Computed values

Compound  Space group  Theory  Result
CaC2-III  C2/m  WC  unit cell volume (Z = 4) 188.5 Å³
BaAlGaO4  P1  DFT (LDA)  cell volume 206.7 Å³; number of atoms in the cell 14
Cd4SnTe5  R3m  PBEsol+D3(BJ)  conventional cell volume (hexagonal axes) 1046 Å³; number of formula units Z 3; volume per atom 34.87 Å³
Ba$_3$SnTi$_2$O$_9$  Cmm2  rVV10  cell volume V 414.4 Å³; number of atoms in the cell 30
Li13Sn5  P-3m1  WC  cell volume V (Z = 1) 320.7 Å³
CrW$_5$Pt$_2$  P-4m2  DFT (PBEsol)  volume of the unit cell 120.3 Å³; number of atoms in the cell 8; volume per atom 15.04 Å³
Al$_2$SnO$_5$  Cmcm  PET-MAD-S 1.6+D3(BJ) (machine-learned potential)  conventional cell volume 348.2 Å³; number of formula units Z 4
Ba$_3$Au$_4$Sb$_4$  Immm  r2SCAN+rVV10  volume of the conventional unit cell (Z = 2) 603.9 Å³
Ca$_2$Al$_6$O$_{11}$  Pnnm  DFT (r2SCAN)  unit cell volume (Z = 4) 860.3 Å³; volume per atom 11.32 Å³
Mg2Mn2S3Se  Cm  hybrid DFT (HSE06)  volume of the conventional unit cell (16 atoms) 372.9 Å³
CsUAuTe3  Cmcm  DFT (LDA)  cell volume 777.9 Å³; number of formula units Z 4
Pb5SSe4  Immm  DFT (r2SCAN)  unit-cell volume 578.4 Å³; number of formula units Z 2